Simulation summary

a learned potential gives amorphous Si77Mg23 oxynitride with 14% N a density of 2.522 g/cm³, a number density of 75.743 atoms/nm³ and a mean coordination of the cations of 4.142.
r²SCAN+rVV10 predicts that non-crystalline Ge₀.₄₄Te₀.₂₃Si₀.₂₁Se₀.₁₂ (remark: a learned potential made the glass) has a density of 4.73 g/cm³.
DFT-r2SCAN gives Rh3Si5 in C2/m (no spin) a density of 6.23 g/cm³, a cohesive energy of 5.46 eV/atom and a states at Fermi level of 0.164 per eV per atom.
DFT-r2SCAN predicts that Au1 Cu2 Sb1 Se4 in I4̄2m, #121 has a density of 6.597 g/cm³, a mean distance to the nearest neighbour of 2.453 Å, a lattice constant a of 5.805 Å, a mean distance from Cu to its 4 nearest neighbours of 2.405 Å and a mean distance from Au to its 4 nearest neighbours of 2.593 Å.
DFT-r2SCAN gives TlErS2 in R-3m a density of 7.06 g/cm³ and an energy above competing phases of -36 meV/atom. In experiments on TlErS2 (R-3m), the density is 6.9 g/cm³ (alpha-NaFeO2 type).
DFT-r2SCAN predicts that Al2SnO5 in Pnnm has a density of 4.19 g/cm³, an energy above competing phases of 224 meV/atom and a cohesive energy of 5.63 eV/atom.
r²SCAN+rVV10 predicts that non-crystalline Zr₀.₅₈Bi₀.₁₉Ti₀.₁₆Hf₀.₀₇O₁.₉₁ (remark: a learned potential made the glass) has a density of 6.23 g/cm³.
r²SCAN+rVV10 gives Ca1 Ir2 P2 in P3₂21, #154 a density of 9.14 g/cm³, an energy above competing phases of -18 meV/atom and a cohesive energy of 5.88 eV/atom.
r²SCAN+rVV10 gives non-crystalline Al₀.₇₂Zr₀.₂₁Sr₀.₀₇O₁.₅₇ (remark: a learned potential made the glass) a density of 3.834 g/cm³, a Young's modulus of 130.724 GPa, a mean coordination of the cations of 5.120, a mean bond length of 1.970 Å and a formation energy of -3.330 eV/atom.
DFT-r2SCAN gives Mn2 Si1 Ti1 in P4/mmm, #123 a density of 6.12 g/cm³.
DFT-r2SCAN gives amorphous Mo59Nb25Ti16 (remark: a learned potential made the glass; some cells are partly ordered) a density of 8.64 g/cm³.
r²SCAN+rVV10 gives amorphous Si47Se53 (remark: a learned potential made the glass) a density of 3.255 g/cm³, a Young's modulus of 29.645 GPa, a mean coordination of 2.950, a mean bond length of 2.317 Å and a formation energy of -0.260 eV/atom.
r²SCAN+D4 predicts that Te1 Ti2 in P4/nmm, #129 has a density of 5.71 g/cm³, an energy above competing phases of 67 meV/atom and a states at Fermi level of 0.42 per eV per atom.
DFT-r2SCAN gives Be1 Ru2 Ta1 in Fm3̄m, #225 a density of 12.04 g/cm³, an energy above competing phases of 64 meV/atom, a cohesive energy of 6.50 eV/atom and a states at Fermi level of 0.76 per eV per atom.
r²SCAN+rVV10 predicts that Ag1 F4 Li1 in Cmc2₁, #36 has a density of 4.38 g/cm³ and a cohesive energy of 3.25 eV/atom.
DFT-r2SCAN predicts that Al2 Fe1 Mn1 in I4/mmm, #139 has a density of 5.11 g/cm³, a cohesive energy of 4.06 eV/atom and a states at Fermi level of 0.472 per eV per atom.
DFT-r2SCAN gives Hf3 Ru1 Si3 in Cmcm, #63 a density of 10.40 g/cm³, an energy above competing phases of 22 meV/atom, a cohesive energy of 6.52 eV/atom and a states at Fermi level of 0.52 per eV per atom.
DFT-r2SCAN predicts that F6 Fe1 K1 Li1 Tl1 in F4̄3m, #216 has a density of 5.21 g/cm³, an energy above competing phases of 6 meV/atom and a cohesive energy of 4.18 eV/atom.
r²SCAN+rVV10 predicts that non-crystalline Sn₀.₅₇Ga₀.₂₃Ge₀.₂O₁.₈₉ (remark: a learned potential made the glass) has a density of 5.823 g/cm³, a Young's modulus of 109.392 GPa, a mean coordination of the cations of 5.367, a mean bond length of 1.988 Å and a formation energy of -1.772 eV/atom.
DFT-r2SCAN predicts that Al2 K1 O6 Sb1 in C2/m, #12 has a density of 3.93 g/cm³, an energy above competing phases of 17 meV/atom and a cohesive energy of 5.29 eV/atom.
r²SCAN+rVV10 predicts that non-crystalline indium zinc tin oxide (Zn/(In+Zn+Sn) = 0.39, Sn/(In+Zn+Sn) = 0.17) (remark: a learned potential made the glass) has a density of 6.416 g/cm³, a Young's modulus of 107.719 GPa, a mean coordination of the cations of 5.122, a mean bond length of 2.089 Å and a formation energy of -1.705 eV/atom.
LAK gives cubic Mg₂Si a density of 2.02 g/cm³ and an energy above competing phases of -100 meV/atom. In experiments on it, the density is 1.98 g/cm³ (300 K).
DFT-r2SCAN predicts that Cu1 Ge1 In1 O6 Si1 in R3, #146 has a density of 6.626 g/cm³, a mean distance to the nearest neighbour of 1.869 Å, a lattice constant a of 5.062 Å, a lattice constant c of 12.71 Å, a mean distance from Ge to its 6 nearest neighbours of 1.924 Å and a mean distance from Si to its 6 nearest neighbours of 1.814 Å.
r²SCAN+rVV10 gives Co1 Mn1 S2 in P4̄m2, #115 a density of 3.91 g/cm³.